DFT results

According to r2SCAN, Rh3AuB (space group R-3m) has a width of the energy range where the principal components of Re ε differ in sign of 0.00 eV and an interband ε_2 averaged over 800–2500 nm of 54.

According to r2SCAN, Ca2Ir3PdSi4 (space group P-4m2) has a width of the energy range where the principal components of Re ε differ in sign of 0.00 eV and an interband ε_2 averaged over 800–2500 nm of 49.

According to r2SCAN, CuMgLa (space group Pmma, No. 51) has a width of the energy range where the principal components of Re ε differ in sign of 0.00 eV and an interband ε_2 averaged over 800–2500 nm of 43.

According to r2SCAN, AlGaZn3 (space group C2/m, No. 12) has a width of the energy range where the principal components of Re ε differ in sign of 0.00 eV and an interband ε_2 averaged over 800–2500 nm of 97.

According to r2SCAN, AgPt5Mg6 (space group P2/m, No. 10) has a width of the energy range where the principal components of Re ε differ in sign of 0.00 eV and an interband ε_2 averaged over 800–2500 nm of 33.

According to r2SCAN, Ni4SrSb2 (space group R-3m, No. 166) has a width of the energy range where the principal components of Re ε differ in sign of 0.04 eV and an interband ε_2 averaged over 800–2500 nm of 30.

At the r2SCAN level, Zn2CuRh5B2 (space group P4/mbm, No. 127) shows a width of the energy range where the principal components of Re ε differ in sign of 0.00 eV and an interband ε_2 averaged over 800–2500 nm of 36.

At the r2SCAN level, Nb4GeC3 (space group P63/mmc, No. 194) shows a width of the energy range where the principal components of Re ε differ in sign of 0.00 eV and an interband ε_2 averaged over 800–2500 nm of 40.

At the r2SCAN level, InCd3Ba2 (space group Cm, No. 8) shows a width of the energy range where the principal components of Re ε differ in sign of 0.00 eV and an interband ε_2 averaged over 800–2500 nm of 34.

According to r2SCAN, LaAg2SnSi (space group I4mm) has a width of the energy range where the principal components of Re ε differ in sign of 0.00 eV and an interband ε_2 averaged over 800–2500 nm of 28.

At the r2SCAN+rVV10 level, PdTe5 (space group P2/m, No. 10) shows a width of the energy range where the principal components of Re ε differ in sign of 0.18 eV and an interband ε_2 averaged over 800–2500 nm of 65.

According to r2SCAN, Y6SiSe5 (space group C2/m) has a width of the energy range where the principal components of Re ε differ in sign of 0.00 eV and an interband ε_2 averaged over 800–2500 nm of 15.

At the r2SCAN level, ZnMgYLa (space group P4mm, No. 99) shows a width of the energy range where the principal components of Re ε differ in sign of 0.00 eV and an interband ε_2 averaged over 800–2500 nm of 39.

According to r2SCAN, AmCe2O6 (space group P-3m1, No. 164) has a width of the energy range where the principal components of Re ε differ in sign of 0.23 eV and an interband ε_2 averaged over 800–2500 nm of 1.6.

At the r2SCAN level, TbNi4As2 (space group P42/mnm) shows a width of the energy range where the principal components of Re ε differ in sign of 0.00 eV and an interband ε_2 averaged over 800–2500 nm of 39.

According to r2SCAN, Y6P5Br (space group C2/m, No. 12) has a width of the energy range where the principal components of Re ε differ in sign of 0.00 eV and an interband ε_2 averaged over 800–2500 nm of 2.4.

According to r2SCAN, Ag5Y6Sb (space group Immm, No. 71) has a width of the energy range where the principal components of Re ε differ in sign of 0.00 eV and an interband ε_2 averaged over 800–2500 nm of 30.

According to r2SCAN, Zr5SbAs2 (space group I4/mcm, No. 140) has a width of the energy range where the principal components of Re ε differ in sign of 0.00 eV and an interband ε_2 averaged over 800–2500 nm of 41.

According to r2SCAN, YLaCa2 (space group P4mm, No. 99) has a width of the energy range where the principal components of Re ε differ in sign of 0.00 eV and an interband ε_2 averaged over 800–2500 nm of 41.

At the r2SCAN level, AgCu3 (space group C2/m, No. 12) shows a width of the energy range where the principal components of Re ε differ in sign of 0.00 eV and an interband ε_2 averaged over 800–2500 nm of 3.7.

According to r2SCAN, In3Au2Ba2 (space group C2/m, No. 12) has a width of the energy range where the principal components of Re ε differ in sign of 0.00 eV and an interband ε_2 averaged over 800–2500 nm of 40.

According to r2SCAN, Sc5GaGe2 (space group I4/mcm) has a width of the energy range where the principal components of Re ε differ in sign of 0.00 eV and an interband ε_2 averaged over 800–2500 nm of 33.

At the r2SCAN level, Zn5Pd2Ba5 (space group C2/m, No. 12) shows a width of the energy range where the principal components of Re ε differ in sign of 0.00 eV and an interband ε_2 averaged over 800–2500 nm of 33.

At the r2SCAN level, Cu2Hf (space group P6/mmm, No. 191) shows a width of the energy range where the principal components of Re ε differ in sign of 0.00 eV and an interband ε_2 averaged over 800–2500 nm of 47.